Simulation summary

r2SCAN meta-GGA run on LiC6 in R-3m finished: cell volume (hexagonal axes, Z = 3) = 177.4 Å³
EAM (force field) run on Fe3Pt12Al in P4/mmm finished: cell volume = 227.0 Å³, number of formula units Z = 1, volume per atom = 14.19 Å³
r2SCAN meta-GGA run on TiIrRuAl6 in P4mm finished: cell volume = 159.6 Å³, number of atoms in the cell = 9
r²SCAN+D3(BJ)-ATM run on Cd2HgZn2S5 in Cm finished: cell volume (20 atoms) = 454.1 Å³
PET-OMAD-S+D3(BJ) (machine-learned potential) run on hafnium dioxide in Pmn2_1 finished: cell volume (6 atoms) = 64.72 Å³, volume per atom = 10.79 Å³
r²SCAN+D4 run on silicon(II) bromide in R-3 finished: cell volume (hexagonal axes) = 1860 Å³, number of atoms in the cell = 54
MACE-MPA-0 (machine-learned potential) run on Mg3CuO4 in Pm-3m finished: cell volume (8 atoms) = 76.73 Å³, volume per atom = 9.591 Å³
EAM (force field) run on PtCu in P2_13 finished: cell volume (8 atoms) = 103.7 Å³
r²SCAN+rVV10 run on HoNi2B in P6_422 finished: cell volume (Z = 3) = 156.4 Å³
r2SCAN meta-GGA run on Zn3CdTe3Se in R3m finished: cell volume (hexagonal axes) = 686.5 Å³, number of formula units Z = 3
HSE06 hybrid DFT run on Cs2Sn2STe2 in C2/m finished: cell volume (Z = 2) = 599.7 Å³, volume per atom = 42.83 Å³
DFT-LDA run on Na2BrI in R-3m finished: cell volume (hexagonal axes) = 329.5 Å³, number of atoms in the cell = 12, volume per atom = 27.46 Å³
DFT (PBEsol) run on BaNi2Zn3In6 in P6/mmm finished: cell volume = 244.1 Å³, number of atoms in the cell = 12
SevenNet-l3i5 (machine-learned potential) run on AlTaO4 in I41md finished: cell volume (Z = 4) = 254.5 Å³
DFT (PBE) run on CaGaGeH in P3m1 finished: cell volume (Z = 1) = 72.30 Å³
BLYP run on CaCu2SiS4 in I-42m (remark: doubtful: it relaxed to a cell whose proportions differ from the given one's by over 8%) finished: cell volume (16 atoms) = 342.3 Å³